We ran HSE06 + SOC on conduction electrons in dilead trioxide (R-3) and found that its highest power factor over relaxation time (300 K) is 6.1 ×10¹⁰ W/(m K² s), its highest power factor over relaxation time (600 K) is 16 ×10¹⁰ W/(m K² s) and its highest power factor over relaxation time (900 K) is 27 ×10¹⁰ W/(m K² s).

We ran r2SCAN + SOC on hole carriers in trilithium tantalate (P2/c) and found that its highest power factor over relaxation time (300 K) is 16 ×10¹⁰ W/(m K² s), its highest power factor over relaxation time (600 K) is 28 ×10¹⁰ W/(m K² s) and its highest power factor over relaxation time (900 K) is 32 ×10¹⁰ W/(m K² s).